Computed values

| Formula | Space group | Case | Theory | Remark | Result |
|---|---|---|---|---|---|
| CaZnWO5 | C2/m | - | derived from HSE06, and from the study of self-trapping (r2SCAN, with the carrier's self-interaction removed), with any spin-orbit correction | - | theoretical electron polaron level relative to the valence band maximum, with any spin-orbit correction to Eg 2.16 eV |
| Mn3OF5 | C2/m, No. 12 | temperature: 300 K | r2SCAN+U | - | lattice contribution to the thermal conductivity along a within one grain of size 100 nm 4.3 W m⁻¹ K⁻¹; intragrain lattice thermal conductivity along b for a grain size of 100 nm 3.6 W m⁻¹ K⁻¹; lattice thermal conductivity along the c axis within a single 100 nm grain 3.6 W m⁻¹ K⁻¹ |
| CaZr2Rh3 | P4/mmm | - | r2SCAN meta-GGA | - | interband contribution to ε2 at 0.5 eV 67; interband contribution to ε2 at 0.75 eV 45; interband contribution to ε2 at 1 eV 34; interband contribution to ε2 at 1.25 eV 23; interband contribution to ε2 at 1.5 eV 16; interband contribution to ε2 at 2 eV 10 |
| AgNSiO | Cmcm | - | r2SCAN meta-GGA | - | DOS near EF (about ±0.2 eV) 0.320 states/eV per atom |
| CaMg4Sn5 | P4/mmm | - | r2SCAN meta-GGA | - | product of resistivity and electron mean free path along the least favourable axis 15.2 ×10⁻¹⁶ Ω m² |
| melt-quenched amorphous Ge14Sb5Te81 | - | - | r2SCAN with HSE06's shift | a learned potential made the glass | n(1550 nm) 4.666 |
| Na2Ni3Se4 | Fmmm, No. 69 | - | DFT (PBEsol) | - | volume 19.5 Å^3/atom |
| Mg3S2Se | Cm, No. 8 | - | HSE06 hybrid DFT | - | relative energy vs. Cc ordering 2.563 meV atom⁻¹ |
| Pd12Zn3As | P4/mmm, No. 123 | - | r2SCAN meta-GGA | - | ⟨q_Bader⟩(Pd) -0.16 e; ⟨q_Bader⟩(Zn) 0.58 e; ⟨q_Bader⟩(As) 0.20 e |
| C7H16NPSi | P21/m | - | r2SCAN+rVV10 shifted to the HSE06 gap | - | photon energy at which the direct absorption coefficient reaches 1 μm⁻¹ 4.67 eV; theoretical blueshift of the absorption onset from the bandgap 0.90 eV; photon energy at which the direct absorption coefficient reaches 10 μm⁻¹ 4.73 eV; direct absorption coefficient at 589 nm 0.00 per μm; ideal solar conversion efficiency of a 0.5 micron thick PV cell without phonon-assisted absorption 0.1 % |
| B4C | Cm, No. 8 | neutral boron-site vacancy, under B-rich growth conditions, 2a site at x = 0.69, y = 0, z = 0.81 | r2SCAN meta-GGA | - | ΔEf without atomic relaxation 2.01 eV; change in total magnetization 1 μ_B |
| Ag3Cu2Se4 | P-1, No. 2 | - | r2SCAN meta-GGA | - | ⟨q_Bader⟩(Ag) 0.37 e; ⟨q_Bader⟩(Cu) 0.45 e; ⟨q_Bader⟩(Se) -0.50 e |
| TlAl2Br8 | C2/m | - | r2SCAN+rVV10 | - | total DOS at the Fermi energy calculated with SOC 0.38 per eV per atom |
| RhAg2F8 | C2/m | (100) surface, 14.5 Å film | HSE06 hybrid DFT | doubtful: the cells may be in different spin or electronic states, so their differences needn't come from the stated change | magnetization M 0.17 μB/atom |
| AcFePH | P4/nmm, No. 129 | - | r2SCAN meta-GGA | - | Fe spin moment magnitude (with SOC) 2.86 μ_B; total spin mag. moment incl. SO coupling 2.92 μB per formula unit |
| CoCrS2Br2 | - | 2D form, uniaxial strain of -2% parallel to the shortest primitive vector | DFT-LDA | - | maximum local spin moment 2.615 μ_B |
| BaIn(110) | Cmcm, No. 63 | Ba-terminated, with In, Ba and In beneath | r2SCAN meta-GGA | - | outward relaxation of surface Ba atoms relative to the slab center 0.03 angstrom |
| α-BeO | - | substitutional lithium impurity at the beryllium site | HSE06 hybrid DFT | - | net spin moment at charge +1 2 μ_B; net spin moment at charge 0 1 μ_B; net spin moment at charge -1 0 μ_B |
| Ba2TiNbO6 | Fm-3m, No. 225 | - | r2SCAN+SOC | doubtful | DOS near EF (about ±0.4 eV) 0.212 states/eV per atom |
| Ti2PdAs2 | P6_3/mmc, No. 194 | - | r2SCAN meta-GGA | - | Fermi-level DOS projected onto Ti 3d orbitals (per eV per Ti atom) 0.68; Fermi-level DOS projected onto Pd 4d orbitals (per eV per Pd atom) 0.092; Fermi-level DOS projected onto As 4s orbitals (per eV per As atom) 0.014; Fermi-level DOS projected onto As 4p orbitals (per eV per As atom) 0.031 |
| MoPt2-type VPt2 | Immm, No. 71 | temperature: 300 K | r2SCAN meta-GGA | - | cubic-to-harmonic force ratio in percent at classical thermal displacements 16; % of heat-carrying phonon scattering from 4ph processes 8; tunnelling contribution as a percentage of thermal conductivity 1 |
| MnIrAl2 | I4/mmm | - | r2SCAN meta-GGA | - | Mn spin moment magnitude (with SOC) 3.34 μ_B |
| CH4N2S | P21/c | - | SCAN0 | - | theoretical lowest direct band-gap energy E_dir 6.512 eV |
| SrMnP | P4/nmm, No. 129 | - | r2SCAN+rVV10 | - | volume 24.3 Å^3/atom |
| Ra2GdBiO6 | R-3, No. 148 | - | r2SCAN shifted to the HSE06 gap | - | static refractive index n(0) 2.07; high-frequency dielectric constant ε∞ 4.28; refractive index n (λ = 589 nm) 2.13; Abbe no. 23; photon energy at which the direct absorption coefficient reaches 1 μm⁻¹ 3.84 eV; theoretical blueshift of the absorption onset from the bandgap 0.36 eV |
| DyPdGa2(010) | Cmcm, No. 63 | Dy-terminated, with 2 Ga beneath | r2SCAN meta-GGA | - | tensile surface stress τ averaged over in-plane directions 0.9 N/m |
| In | Cmce, No. 64 | - | r2SCAN meta-GGA | - | interband contribution to ε2 at 0.5 eV 63; interband contribution to ε2 at 0.75 eV 46; interband contribution to ε2 at 1 eV 40; interband contribution to ε2 at 1.25 eV 34; interband contribution to ε2 at 1.5 eV 33; interband contribution to ε2 at 2 eV 52 |
| Cs4GeSiS6 | Cm | - | r2SCAN+rVV10 | - | me* 2.40 m_0 |
| Cu3AgP8 | P1, No. 1 | - | r2SCAN meta-GGA | - | crystal density 4.51 g/cm3; atomisation energy per atom 3.60 eV per atom |
| LaGaPoO6 | P-31c, No. 163 | - | HSE06 hybrid DFT | - | theoretical min. direct gap 3.57 eV; theoretical fundamental gap including spin–orbit effects 3.47 eV; theoretical direct band gap with SOC 3.58 eV |
| Na4LiH5(105) | Immm, No. 71 | - | r2SCAN meta-GGA | - | surface ionization potential (IP) 4.32 eV |
| HfZr9Al2 | P4/mmm | - | r2SCAN meta-GGA | - | total DOS at the Fermi energy calculated with SOC 0.94 per eV per atom; cohesion energy calculated with SO coupling 5.46 eV per atom |